Calculated properties

Formula, Symmetry, Case, Functional, Remark, Result
Ba3CaTa2O9, P-3m1, hole transport, r2SCAN + spin-orbit coupling, -, absolute Seebeck coefficient S(T = 600 K) at doping level N = 1e+18 cm⁻³ 814 μV/K; absolute Seebeck coefficient S(T = 600 K) at doping level N = 1e+19 cm⁻³ 616 μV/K; absolute Seebeck coefficient S(T = 600 K) at doping level N = 1e+20 cm⁻³ 417 μV/K; absolute Seebeck coefficient S(T = 600 K) at doping level N = 1e+21 cm⁻³ 219 μV/K
PbCdO3, Pnma, electrons as charge carriers, r2SCAN + spin-orbit coupling, "The undoped crystal's own electrons and holes change the coefficient by 10 μV/K or more up to 10¹⁸ per cm³ at 300 K, up to 10¹⁹ at 600 K and up to 10¹⁹ at 900 K, and the second set's often at heavier doping and lower temperature too. Those values hang on the gap, and on giving electrons and holes the same relaxation time. r2SCAN usually makes a gap too narrow", absolute Seebeck coefficient S(T = 600 K) at doping level N = 1e+18 cm⁻³ -128 μV/K; absolute Seebeck coefficient S(T = 600 K) at doping level N = 1e+19 cm⁻³ -116 μV/K; absolute Seebeck coefficient S(T = 600 K) at doping level N = 1e+20 cm⁻³ -47 μV/K
Cu3POSe3, Cm, hole transport, r2SCAN + spin-orbit coupling, "The undoped crystal's own electrons and holes change the coefficient by 10 μV/K or more up to 10¹⁸ per cm³ at 600 K and up to 10¹⁹ at 900 K, and the second set's often at heavier doping and lower temperature too. Those values, of which some even have their sign reversed, hang on the gap, and on giving electrons and holes the same relaxation time. r2SCAN usually makes a gap too narrow. HSE06 gives these bands a gap of 1.28 eV", absolute Seebeck coefficient S(T = 600 K) at doping level N = 1e+18 cm⁻³ 437 μV/K; absolute Seebeck coefficient S(T = 600 K) at doping level N = 1e+19 cm⁻³ 356 μV/K; absolute Seebeck coefficient S(T = 600 K) at doping level N = 1e+20 cm⁻³ 178 μV/K; absolute Seebeck coefficient S(T = 600 K) at doping level N = 1e+21 cm⁻³ 70 μV/K
ordered Ba0.75Ca0.25Se, Cmmm, hole transport, r2SCAN + spin-orbit coupling, -, absolute Seebeck coefficient S(T = 600 K) at doping level N = 1e+18 cm⁻³ 641 μV/K; absolute Seebeck coefficient S(T = 600 K) at doping level N = 1e+19 cm⁻³ 444 μV/K; absolute Seebeck coefficient S(T = 600 K) at doping level N = 1e+20 cm⁻³ 255 μV/K; absolute Seebeck coefficient S(T = 600 K) at doping level N = 1e+21 cm⁻³ 112 μV/K
Hg3Te2Br2, I213, electrons, HSE06 + spin-orbit coupling, -, absolute Seebeck coefficient S(T = 600 K) at doping level N = 1e+18 cm⁻³ -591 μV/K; absolute Seebeck coefficient S(T = 600 K) at doping level N = 1e+19 cm⁻³ -394 μV/K; absolute Seebeck coefficient S(T = 600 K) at doping level N = 1e+20 cm⁻³ -205 μV/K; absolute Seebeck coefficient S(T = 600 K) at doping level N = 1e+21 cm⁻³ -71 μV/K
CdAl4Sb4S, R3m, electrons, HSE06 + spin-orbit coupling, -, absolute Seebeck coefficient S(T = 600 K) at doping level N = 1e+18 cm⁻³ -377 μV/K; absolute Seebeck coefficient S(T = 600 K) at doping level N = 1e+19 cm⁻³ -192 μV/K; absolute Seebeck coefficient S(T = 600 K) at doping level N = 1e+20 cm⁻³ -70 μV/K
ThSiO4, P21/c, holes, HSE06 + spin-orbit coupling, -, absolute Seebeck coefficient S(T = 600 K) at doping level N = 1e+18 cm⁻³ 723 μV/K; absolute Seebeck coefficient S(T = 600 K) at doping level N = 1e+19 cm⁻³ 524 μV/K; absolute Seebeck coefficient S(T = 600 K) at doping level N = 1e+20 cm⁻³ 328 μV/K; absolute Seebeck coefficient S(T = 600 K) at doping level N = 1e+21 cm⁻³ 146 μV/K
pharmacolite (CaHAsO4·2H2O), -, hole transport, HSE06 + spin-orbit coupling, "The holes are so heavy that they may hop rather than move in bands, which the calculation assumes", absolute Seebeck coefficient S(T = 600 K) at doping level N = 1e+18 cm⁻³ 811 μV/K; absolute Seebeck coefficient S(T = 600 K) at doping level N = 1e+19 cm⁻³ 612 μV/K; absolute Seebeck coefficient S(T = 600 K) at doping level N = 1e+20 cm⁻³ 414 μV/K; absolute Seebeck coefficient S(T = 600 K) at doping level N = 1e+21 cm⁻³ 214 μV/K
ordered Mg0.5Zn0.5O, I-42d, electrons as charge carriers, HSE06 + spin-orbit coupling, -, absolute Seebeck coefficient S(T = 600 K) at doping level N = 1e+18 cm⁻³ -438 μV/K; absolute Seebeck coefficient S(T = 600 K) at doping level N = 1e+19 cm⁻³ -245 μV/K; absolute Seebeck coefficient S(T = 600 K) at doping level N = 1e+20 cm⁻³ -88 μV/K
Cu2MgSn3S8, R-3m, electrons as charge carriers, r2SCAN + spin-orbit coupling, "The undoped crystal's own electrons and holes change the coefficient by 10 μV/K or more up to 10¹⁹ per cm³ at 900 K, and the second set's often at heavier doping and lower temperature too. Those values hang on the gap, and on giving electrons and holes the same relaxation time. r2SCAN usually makes a gap too narrow. HSE06 gives these bands a gap of 1.40 eV", absolute Seebeck coefficient S(T = 600 K) at doping level N = 1e+18 cm⁻³ -551 μV/K; absolute Seebeck coefficient S(T = 600 K) at doping level N = 1e+19 cm⁻³ -373 μV/K; absolute Seebeck coefficient S(T = 600 K) at doping level N = 1e+20 cm⁻³ -223 μV/K; absolute Seebeck coefficient S(T = 600 K) at doping level N = 1e+21 cm⁻³ -73 μV/K
MgIn2O4, P4122, holes, HSE06 + spin-orbit coupling, -, absolute Seebeck coefficient S(T = 600 K) at doping level N = 1e+18 cm⁻³ 826 μV/K; absolute Seebeck coefficient S(T = 600 K) at doping level N = 1e+19 cm⁻³ 628 μV/K; absolute Seebeck coefficient S(T = 600 K) at doping level N = 1e+20 cm⁻³ 430 μV/K; absolute Seebeck coefficient S(T = 600 K) at doping level N = 1e+21 cm⁻³ 233 μV/K
In3AsTe3, Cm, hole transport, r2SCAN + spin-orbit coupling, "The undoped crystal's own electrons and holes change the coefficient by 10 μV/K or more up to 10¹⁸ per cm³ at 300 K, up to 10¹⁹ at 600 K and up to 10²⁰ at 900 K, and the second set's often at heavier doping and lower temperature too. Those values, of which some even have their sign reversed, hang on the gap, and on giving electrons and holes the same relaxation time. r2SCAN usually makes a gap too narrow. HSE06 gives these bands a gap of 0.37 eV", absolute Seebeck coefficient S(T = 600 K) at doping level N = 1e+18 cm⁻³ -54 μV/K; absolute Seebeck coefficient S(T = 600 K) at doping level N = 1e+19 cm⁻³ 124 μV/K; absolute Seebeck coefficient S(T = 600 K) at doping level N = 1e+20 cm⁻³ 193 μV/K; absolute Seebeck coefficient S(T = 600 K) at doping level N = 1e+21 cm⁻³ 47 μV/K
HoVO4, I41/amd, electrons, r2SCAN + spin-orbit coupling, -, absolute Seebeck coefficient S(T = 600 K) at doping level N = 1e+18 cm⁻³ -608 μV/K; absolute Seebeck coefficient S(T = 600 K) at doping level N = 1e+19 cm⁻³ -410 μV/K; absolute Seebeck coefficient S(T = 600 K) at doping level N = 1e+20 cm⁻³ -219 μV/K; absolute Seebeck coefficient S(T = 600 K) at doping level N = 1e+21 cm⁻³ -74 μV/K
Sc6WO12, R-3, hole transport, r2SCAN + spin-orbit coupling, -, absolute Seebeck coefficient S(T = 600 K) at doping level N = 1e+18 cm⁻³ 784 μV/K; absolute Seebeck coefficient S(T = 600 K) at doping level N = 1e+19 cm⁻³ 586 μV/K; absolute Seebeck coefficient S(T = 600 K) at doping level N = 1e+20 cm⁻³ 389 μV/K; absolute Seebeck coefficient S(T = 600 K) at doping level N = 1e+21 cm⁻³ 200 μV/K
Ag2CdSiTe2Se2, Fmm2, holes, r2SCAN + spin-orbit coupling, "The undoped crystal's own electrons and holes change the coefficient by 10 μV/K or more up to 10¹⁸ per cm³ at 600 K and up to 10¹⁹ at 900 K, and the second set's often at heavier doping and lower temperature too. Those values, of which some even have their sign reversed, hang on the gap, and on giving electrons and holes the same relaxation time. r2SCAN usually makes a gap too narrow. HSE06 gives these bands a gap of 0.91 eV", absolute Seebeck coefficient S(T = 600 K) at doping level N = 1e+18 cm⁻³ 399 μV/K; absolute Seebeck coefficient S(T = 600 K) at doping level N = 1e+19 cm⁻³ 439 μV/K; absolute Seebeck coefficient S(T = 600 K) at doping level N = 1e+20 cm⁻³ 255 μV/K; absolute Seebeck coefficient S(T = 600 K) at doping level N = 1e+21 cm⁻³ 91 μV/K
CuP4N7, Pmn2_1, electrons as charge carriers, HSE06 + spin-orbit coupling, -, absolute Seebeck coefficient S(T = 600 K) at doping level N = 1e+18 cm⁻³ -758 μV/K; absolute Seebeck coefficient S(T = 600 K) at doping level N = 1e+19 cm⁻³ -559 μV/K; absolute Seebeck coefficient S(T = 600 K) at doping level N = 1e+20 cm⁻³ -362 μV/K; absolute Seebeck coefficient S(T = 600 K) at doping level N = 1e+21 cm⁻³ -168 μV/K
ordered Ba0.5Sr0.5Te, R-3m, hole transport, HSE06 + spin-orbit coupling, -, absolute Seebeck coefficient S(T = 600 K) at doping level N = 1e+18 cm⁻³ 560 μV/K; absolute Seebeck coefficient S(T = 600 K) at doping level N = 1e+19 cm⁻³ 363 μV/K; absolute Seebeck coefficient S(T = 600 K) at doping level N = 1e+20 cm⁻³ 180 μV/K; absolute Seebeck coefficient S(T = 600 K) at doping level N = 1e+21 cm⁻³ 61 μV/K
LiCaAlN2, P2_1/c, electrons as charge carriers, r2SCAN + spin-orbit coupling, -, absolute Seebeck coefficient S(T = 600 K) at doping level N = 1e+18 cm⁻³ -668 μV/K; absolute Seebeck coefficient S(T = 600 K) at doping level N = 1e+19 cm⁻³ -470 μV/K; absolute Seebeck coefficient S(T = 600 K) at doping level N = 1e+20 cm⁻³ -275 μV/K; absolute Seebeck coefficient S(T = 600 K) at doping level N = 1e+21 cm⁻³ -103 μV/K
HgCd2O3, Imm2, electrons as charge carriers, r2SCAN + spin-orbit coupling, "The undoped crystal's own electrons and holes change the coefficient by 10 μV/K or more up to 10¹⁹ per cm³ at 300 K, up to 10¹⁹ at 600 K and up to 10²⁰ at 900 K, and the second set's often at heavier doping and lower temperature too. Those values hang on the gap, and on giving electrons and holes the same relaxation time. r2SCAN usually makes a gap too narrow. HSE06 gives these bands a gap of 0.29 eV", absolute Seebeck coefficient S(T = 600 K) at doping level N = 1e+18 cm⁻³ -65 μV/K; absolute Seebeck coefficient S(T = 600 K) at doping level N = 1e+19 cm⁻³ -74 μV/K; absolute Seebeck coefficient S(T = 600 K) at doping level N = 1e+20 cm⁻³ -81 μV/K
SiS2, P2_1/c, electrons as charge carriers, HSE06 + spin-orbit coupling, -, absolute Seebeck coefficient S(T = 600 K) at doping level N = 1e+18 cm⁻³ -563 μV/K; absolute Seebeck coefficient S(T = 600 K) at doping level N = 1e+19 cm⁻³ -369 μV/K; absolute Seebeck coefficient S(T = 600 K) at doping level N = 1e+20 cm⁻³ -206 μV/K; absolute Seebeck coefficient S(T = 600 K) at doping level N = 1e+21 cm⁻³ -108 μV/K
CaAs, P-62m, hole transport, HSE06 + spin-orbit coupling, -, absolute Seebeck coefficient S(T = 600 K) at doping level N = 1e+18 cm⁻³ -157 μV/K; absolute Seebeck coefficient S(T = 600 K) at doping level N = 1e+19 cm⁻³ 210 μV/K; absolute Seebeck coefficient S(T = 600 K) at doping level N = 1e+20 cm⁻³ 137 μV/K; absolute Seebeck coefficient S(T = 600 K) at doping level N = 1e+21 cm⁻³ 54 μV/K
Mg3Ga2Se6, R3, electrons, HSE06 + spin-orbit coupling, -, absolute Seebeck coefficient S(T = 600 K) at doping level N = 1e+18 cm⁻³ -406 μV/K; absolute Seebeck coefficient S(T = 600 K) at doping level N = 1e+19 cm⁻³ -216 μV/K; absolute Seebeck coefficient S(T = 600 K) at doping level N = 1e+20 cm⁻³ -74 μV/K
Ba5OSe4, I4, electrons as charge carriers, r2SCAN + spin-orbit coupling, -, absolute Seebeck coefficient S(T = 600 K) at doping level N = 1e+18 cm⁻³ -608 μV/K; absolute Seebeck coefficient S(T = 600 K) at doping level N = 1e+19 cm⁻³ -411 μV/K; absolute Seebeck coefficient S(T = 600 K) at doping level N = 1e+20 cm⁻³ -222 μV/K; absolute Seebeck coefficient S(T = 600 K) at doping level N = 1e+21 cm⁻³ -69 μV/K
β-InSe, P63/mmc, holes, HSE06 + spin-orbit coupling, -, absolute Seebeck coefficient S(T = 600 K) at doping level N = 1e+18 cm⁻³ 516 μV/K; absolute Seebeck coefficient S(T = 600 K) at doping level N = 1e+19 cm⁻³ 320 μV/K; absolute Seebeck coefficient S(T = 600 K) at doping level N = 1e+20 cm⁻³ 139 μV/K